Computed values

Crystal & Space group & Method & Result \\
\hline
FeHf$_4$Ir$_3$ & I4/mmm & r²SCAN & energy above the ground-state hull 46 meV atom⁻¹; atomization energy per atom 7.25 eV atom⁻¹; density of states at the Fermi energy 0.52 per eV per atom; band-structure Sommerfeld coefficient γ$_{band}$ 9.76 mJ/(mol K²); density ρ 16.35 g/cm^3; SOC-corrected formation energy -0.820 eV atom⁻¹ \\
Ba$_2$PaS$_6$Sb & P4/mmm & r2SCAN+rVV10 & energy above the ground-state hull 87 meV atom⁻¹; atomization energy per atom 4.93 eV atom⁻¹; density of states at the Fermi energy 0.04 per eV per atom; band-structure Sommerfeld coefficient γ$_{band}$ 1.0 mJ/(mol K²); density ρ 4.83 g/cm^3; SOC-corrected formation energy -1.682 eV atom⁻¹ \\
MgNi$_4$O$_8$ & R$\bar{3}$m & r2SCAN+U & vibrational entropy S$_{vib}$ at T = 50 K 5 J/(mol K); vibrational entropy S$_{vib}$ at T = 100 K 27 J/(mol K); vibrational entropy S$_{vib}$ at T = 200 K 95 J/(mol K); vibrational entropy S$_{vib}$ at T = 298 K 170 J/(mol K); vibrational entropy S$_{vib}$ at T = 600 K 354 J/(mol K); vibrational entropy S$_{vib}$ at T = 1000 K 508 J/(mol K) \\
Mn$_2$Se$_4$V & C2/m & r²SCAN & heat capacity at 50 K and constant volume 56.7 J/(mol K); heat capacity at 100 K and constant volume 120.4 J/(mol K); heat capacity at 200 K and constant volume 157.5 J/(mol K); heat capacity at 298 K and constant volume 166.6 J/(mol K); heat capacity at 600 K and constant volume 172.9 J/(mol K); heat capacity at 1000 K and constant volume 173.6 J/(mol K) \\